Computed values

[rVV10] CoCl3 (P3212) (remark: doubtful: the cells may differ in a second way, such as a distortion that only some of them made, so their differences needn't come from the stated change): unit cell volume (Z = 6) = 497.3 Å³
[PET-OMat-S (machine-learned potential)] PbCdTe2 (P3m1): unit-cell volume = 168.6 Å³, number of formula units Z = 1
[GGA-PBEsol] fcc palladium: unit cell volume (4 atoms) = 58.25 Å³
[r²SCAN] ThNi3Pt2 (Amm2): volume of the conventional unit cell = 188.8 Å³, number of atoms in the cell = 12